cubic ZrOS (110)/orthorhombic SrHfO₃ (001) by r²SCAN+rVV10 with HSE06 band edges → Ev(ZrOS) - Ev(SrHfO₃) 1.69 eV, Ec(ZrOS) - Ec(SrHfO₃) -0.57 eV
B4 Fe2 Ti1 (space group Immm) by r2SCAN → avg. Bader vol. (Ti) 7.8 Å³, avg. Bader vol. (Fe) 9.4 Å³, avg. Bader vol. (B) 8.0 Å³
Na3PaNp3S8 (space group R-3m) by r2SCAN → net magnetization 0.87 μB per atom
RbLi2AsBr6 (space group R-3) by r2SCAN → density ρ 3.329 g/cm3, average nearest-neighbor distance ⟨dNN⟩ 2.751 Å, unit cell dimension a 6.771 Å, lattice parameter c 24.64 Å, avg. NN distance at the Rb site (6 neighbors) 3.470 Å
B1 Ga2 Ru2 Y1 (space group P4/mmm) by r2SCAN → optical reflectivity R at 450 nm 38 %, optical reflectivity R at 550 nm 43 %, optical reflectivity R at 633 nm 45 %, optical reflectivity R at 650 nm 44 %
ScGeTe3 (space group P21/m) by r²SCAN+rVV10 → DOS at EF 0.37 per eV per atom
Ag2 As2 Ca1 (space group I4/mmm) by r2SCAN → absorptive part of the interband relative permittivity at 3 eV 8.6, absorptive part of the interband relative permittivity at 5 eV 10
HfZn22 (space group Fd-3m) by r2SCAN → DOS at EF 0.15 per eV per atom